Calculated properties

formula  space group  functional  result
ScPS2Se2  P1  PET-OMat-S (machine-learned potential)  unit cell volume 155.6 Å³; number of atoms in the cell 6
LiSbS2  P4/mmm  PET-MAD-S 1.6 (machine-learned potential)  volume of the unit cell (Z = 1) 79.77 Å³
Sc6Se5S  C2/m  DFT (r2SCAN)  unit cell volume (Z = 2) 481.8 Å³
Cs2Li2Cd2Te3Se  C2  PET-OMat-S (machine-learned potential)  cell volume V 680.4 Å³; number of formula units Z 2; volume per atom 34.02 Å³
Sr2In2O5  P4/mmm  DFT (r2SCAN)  unit-cell volume 137.1 Å³; number of formula units Z 1
cristobalite-type AlPO4  I-4  PET-MAD-S 1.6 (machine-learned potential)  unit cell volume (Z = 2) 185.7 Å³; volume per atom 15.47 Å³
CrH2  Pnnm  DFT (r2SCAN)  unit cell volume (6 atoms) 44.82 Å³
MgHg4Se2Te3  I-4m2  PET-MAD-S 1.6 (machine-learned potential)  conventional cell volume 656.5 Å³; number of formula units Z 2
NaCd(NO2)3  R3  DFT (r2SCAN)  unit cell volume (hexagonal axes) 446.5 Å³; number of atoms in the cell 33; volume per atom 13.53 Å³
U2O2Se  P-3m1  hybrid DFT (HSE06)  volume of the unit cell 94.45 Å³; number of formula units Z 1
AlSbTe  Cc  r2SCANh  unit-cell volume 843.1 Å³; number of formula units Z 8
GeCdZn5Se7  R3m  DFT (r2SCAN)  cell volume (hexagonal axes) 1033 Å³; number of atoms in the cell 42
cubic LaInO3  -  DFT (r2SCAN)  cell volume (5 atoms) 70.95 Å³; volume per atom 14.19 Å³
Al3N2As  P3m1  DFT-PBEsol  cell volume V (6 atoms) 81.15 Å³; volume per atom 13.53 Å³
WMoSeTe2S  P3m1  rev-vdW-DF2  volume of the unit cell 132.0 Å³; number of formula units Z 1; volume per atom 22.00 Å³
K3PuV2O8  C2/m  r2SCAN+U  volume of the unit cell (Z = 2) 470.7 Å³